crystal & space group & method & remark & result \\
\hline
Pb$_{2}$MgSe$_{3}$ & Imm2 & rev-vdW-DF2 & - & unit-cell volume (Z = 2) 320.8 Å³ \\
Ag2CuAsSe4 & Aem2 & GGA-PBEsol & - & unit cell volume 753.6 Å³; number of atoms in the cell 32; volume per atom 23.55 Å³ \\
NaGeO(AsO$_{4}$) & Pna2$_{1}$ & r²SCAN & - & conventional cell volume 809.0 Å³; number of formula units Z 8; volume per atom 12.64 Å³ \\
Mg$_{3}$HgS$_{4}$ & P$\bar{4}$3m & GGA-PBEsol & - & volume of the conventional unit cell 185.8 Å³; number of formula units Z 1 \\
rock-salt PbSe & Fm-3m & GGA-PBE & - & unit cell volume 239.8 Å³; number of formula units Z 4 \\
Cd$_{6}$S$_{5}$Te & Cm & Stillinger-Weber (force field) & - & unit cell volume 629.1 Å³; number of formula units Z 2 \\
neodymium tetraboride & P4/mbm & rev-vdW-DF2 & - & unit cell volume 214.0 Å³; number of atoms in the cell 20; volume per atom 10.70 Å³ \\
Cu$_{2}$Au$_{3}$Al$_{12}$Si & C2/m & r²SCAN & - & unit cell volume 620.3 Å³; number of atoms in the cell 36; volume per atom 17.23 Å³ \\
Mn$_{2}$AlO$_{5}$(OH) & Pmn2$_{1}$ & r²SCAN & - & cell volume V (Z = 2) 166.4 Å³ \\
TlNbSi2 & P63mc & GGA-PBE & - & unit cell volume 163.0 Å³; number of atoms in the cell 8 \\
AlCu & Cmmm & GGA-PBEsol & - & volume of the unit cell (Z = 6) 177.5 Å³ \\
CsHfV$_{12}$Sn$_{7}$Sb$_{7}$ & P$\bar{6}$m2 & r2SCAN+rVV10 & - & volume of the unit cell (28 atoms) 592.2 Å³ \\
La2MnNi9 & Cmmm & r²SCAN & - & cell volume 344.4 Å³; number of atoms in the cell 24 \\
GaBN$_{2}$ & P$\bar{4}$m2 & GGA-PBEsol & - & unit-cell volume (4 atoms) 33.43 Å³ \\
RuPt$_{4}$NiGe$_{4}$ & Amm2 & r²SCAN & - & unit cell volume 308.7 Å³; number of atoms in the cell 20 \\
SiBS$_{3}$ & Cmc2$_{1}$ & HSE06+D3 & - & cell volume V 616.8 Å³; number of formula units Z 8; volume per atom 15.42 Å³ \\
Mo3VS8 & Imm2 & r2SCAN+rVV10 & - & cell volume V 427.0 Å³; number of atoms in the cell 24; volume per atom 17.79 Å³ \\
AgZn$_{2}$GaO$_{4}$ & C2 & SevenNet-0 (machine-learned potential) & - & unit cell volume 211.6 Å³; number of formula units Z 2 \\
Y2Fe15Al2 & R-3m & r²SCAN & - & cell volume V (hexagonal axes) 798.0 Å³; number of atoms in the cell 57; volume per atom 14.00 Å³ \\
Sc$_{4}$RuIn & C2/c & r²SCAN & - & cell volume V 549.6 Å³; number of formula units Z 4 \\
ScZr7 & Immm & r²SCAN & - & unit-cell volume 376.0 Å³; number of atoms in the cell 16 \\
BaTeF$_{6}$ & Fm$\bar{3}$m & WC & - & cell volume (Z = 4) 811.6 Å³; volume per atom 25.36 Å³ \\
SrYGa & P4/nmm & MACE-MPA-0 (machine-learned potential) & - & cell volume (6 atoms) 194.2 Å³ \\
indium trichloride & C2/m & optB88-vdW & - & unit cell volume (Z = 4) 413.8 Å³ \\
GeSiO$_{4}$ & Cmmm & r2SCAN+D3(BJ) & - & volume of the unit cell (12 atoms) 101.6 Å³ \\
SrMnO3 & Pm-3m & GGA-PBEsol & not the ground state & unit cell volume (Z = 1) 54.43 Å³ \\
PtAg6Au8 & R-3 & r²SCAN & - & cell volume V (hexagonal axes, 45 atoms) 794.7 Å³ \\
LaY$_{3}$PSbBi$_{2}$ & Pm & PET-MAD-S 1.6 (machine-learned potential) & - & unit cell volume 240.8 Å³; number of atoms in the cell 8; volume per atom 30.11 Å³ \\
iridium & - & r²SCAN & - & volume of the unit cell 57.17 Å³; number of atoms in the cell 4 \\
C$_{13}$H$_{10}$BrN$_{3}$O$_{3}$ & P$\bar{1}$ & r2SCAN+rVV10 & - & unit cell volume 588.0 Å³; number of formula units Z 2 \\
IrNi$_{3}$Si$_{8}$ & P4/mmm & GFN1-xTB (tight binding) & - & unit-cell volume 184.2 Å³; number of atoms in the cell 12 \\
Cs$_{2}$TeCl$_{4}$I$_{2}$ & I4/mmm & r²SCAN & - & unit cell volume 680.8 Å³; number of formula units Z 2 \\